First-principles data

crystal; symmetry; method; result
Sn4SbTe2Se; P2/m; r2SCAN+rVV10; unit cell volume (Z = 1) 234.8 Å³
YNi₂F₇; P2₁2₁2₁, no. 19; r2SCAN+U; unit cell volume (Z = 4) 492.8 Å³
Zn₂Si₁₅P₂S; P-4m2, no. 115; DFT-HSE06; unit cell volume (Z = 1) 398.8 Å³
LuFe2Ga8; I4/mmm; DFT-r2SCAN; unit cell volume (Z = 2) 396.9 Å³
diamond-cubic germanium; -; DFT-r2SCAN; unit cell volume (8 atoms) 183.3 Å³
Os6GaB3; P-6m2; DFT-r2SCAN; "unit cell volume 118.6 Å³; number of atoms in the cell 10; volume per atom 11.86 Å³"
TiWVC; P6₃mc, no. 186; PET-OMat-S (machine-learned potential); "unit cell volume 106.6 Å³; number of atoms in the cell 8"
CsSr₅N₁₀; Cmmm, no. 65; r2SCAN+rVV10; "unit cell volume 578.6 Å³; number of atoms in the cell 32"
RbGa₇; R-3m, no. 166; DFT-r2SCAN; unit cell volume (hexagonal axes, Z = 6) 1079 Å³
CuFeNbO₆; Pmmm, no. 47; r2SCAN+U; "unit cell volume 240.1 Å³; number of atoms in the cell 18"
Sb₃Al₂P₃As₂; Imm2, no. 44; N12; "unit cell volume 502.3 Å³; number of atoms in the cell 20"
BeCd₂HgTe₄; I-42m, no. 121; DFT-r2SCAN; "unit cell volume 505.5 Å³; number of atoms in the cell 16"
Ba2PN3; Cmcm; DFT-r2SCAN; unit cell volume (Z = 4) 414.2 Å³
HfIrNi; P2₁/m, no. 11; DFT-PBEsol; "unit cell volume 92.14 Å³; number of formula units Z 2"
Pb₂NiWO₆ (lead nickel tungstate); Fm-3m, no. 225; DFT-r2SCAN; "unit cell volume 501.8 Å³; number of formula units Z 4"
CdHg2Zn2Te5; R3m; PET-OMAD-S (machine-learned potential); "unit cell volume (hexagonal axes) 955.8 Å³; number of formula units Z 3; volume per atom 31.86 Å³"